{"formula": "CsNiRhCl6", "sg": "P-31m", "case": "+1.5% shear strain between [11-20] and [1-100]", "xc": "PBEsol+DMFT", "largest long-lived d-shell local moment in the paramagnetic state [μ_B]": 1.822, "largest instantaneous d-shell magnetic moment [μ_B]": 1.867}
{"formula": "Li3NbO4", "sg": "C2/m", "xc": "r2SCAN", "m*_DOS (electrons) [m₀]": 2.6, "electron effective density of states (Nc) at 300 K [cm⁻³]": 1.1e+20, "energy difference between the first and second conduction bands [eV]": 1.79, "hole mass [m₀]": 2.0, "hole DOS mass m_dh [m₀]": 4.4, "N_V (300 K) [cm⁻³]": 2.3e+20}
{"formula": "cubic Ag (100) deposited on hexagonal InN (10-10), coincidence cell 2", "xc": "r2SCAN+rVV10", "minimum atom–atom distance between film and substrate [Å]": 2.23, "potential step due to the interface dipole [eV]": -0.474}
{"formula": "CoNiP", "sg": "P4/nmm", "case": "-3% biaxial strain in the (100) plane", "xc": "HSE06", "theoretical band gap [eV]": 0.00}
{"formula": "Li2BeSi5", "sg": "P2_12_12_1", "xc": "r2SCAN", "shear elastic modulus [GPa]": 43, "elastic modulus (E) [GPa]": 108}
{"formula": "kesterite AgCuZnSnSe4", "case": "N_Se center", "xc": "HSE06", "E(0/-) - E_VBM [eV]": 0.11, "E_CBM - E(0/-) [eV]": 0.68}
{"formula": "GaSc2AlN4", "sg": "Cm", "xc": "r2SCAN", "formation energy per atom [eV atom⁻¹]": -1.41}
{"formula": "tetragonal scheelite BiVO4", "sg": "I4_1/a", "case": "+1% biaxial strain in the (001) plane", "xc": "r2SCAN", "lowest ω_opt(Γ) (< 0 if imaginary) [cm^-1]": 45.63, "mean electronic dielectric constant ε_∞": 6.457, "polarization-averaged long-wavelength refractive index": 2.541, "extraordinary minus ordinary refractive index": -0.192, "experiment": "unstrained BiVO4 (phase not stated): refractive index 2.45 (single crystal, at 670 nm, mean refractive index)"}
{"formula": "Ti2FePtSb2", "sg": "I-42d", "xc": "r2SCAN", "remark": "signs depend on the cell's orientation", "electronic term of the EO tensor element r63 [pm/V]": 0.16, "electronic term of the EO tensor element r41 [pm/V]": 0.16}
{"formula": "KZnMnBr5", "sg": "C2/c", "xc": "r2SCAN+U+rVV10 shifted to the HSE06 gap", "direct optical absorption onset E_onset at 1 μm⁻¹ [eV]": 4.73, "theoretical onset energy in excess of the band gap E_g [eV]": 0.41, "direct optical absorption onset E_onset at 10 μm⁻¹ [eV]": 5.02, "coefficient of direct absorption for 589 nm light [per μm]": 0.00, "photovoltaic efficiency limit of a 0.5 μm film from direct optical transitions [%]": 0.0}
{"formula": "Ti4CN3", "sg": "R-3m", "case": "(0001)-oriented surface, top layer half a layer of Ti, then N and Ti", "xc": "r2SCAN", "WF [eV]": 3.71}
{"formula": "Nb6Ru2Al", "sg": "C2/m", "xc": "r2SCAN", "main component V_zz of the EFG tensor at Ru [×10²¹ V/m²]": 7.09, "EFG asymmetry parameter η at the Ru site": 0.04, "magnitude of e²qQ/h at the Ru site [MHz]": 78.9, "max. NQR freq. (Ru) [MHz]": 23.7, "main component V_zz of the EFG tensor at Al [×10²¹ V/m²]": 1.22, "EFG asymmetry parameter η at the Al site": 0.55}
{"formula": "nitronium nitrate (N2O5)", "xc": "LMBJ", "remark": "doubtful", "directional harmonic mean hole mass ⟨1/m_h*⟩⁻¹ [m₀]": 6.748}
{"formula": "CsAgH2Cl4", "sg": "I222", "xc": "r2SCAN+rVV10", "effective mass of holes in the a direction [m₀]": 6.3, "hole effective mass along the b axis [m₀]": 9.0, "effective mass of holes in the c direction [m₀]": 12}
{"formula": "Pt5Cu3", "sg": "R-3m", "xc": "r2SCAN", "interband ε_2 at 0.5 eV": 104, "interband ε_2 at 0.75 eV": 53, "interband ε_2 at 1 eV": 39, "interband ε_2 at 1.25 eV": 30, "interband ε_2 at 1.5 eV": 24, "interband ε_2 at 2 eV": 16}
{"formula": "K3Ag3As2", "sg": "R-3m", "xc": "r2SCAN + spin-orbit coupling", "thermopower S (undoped, T = 600 K) [μV K⁻¹]": -642, "thermopower S (undoped, T = 900 K) [μV K⁻¹]": -495}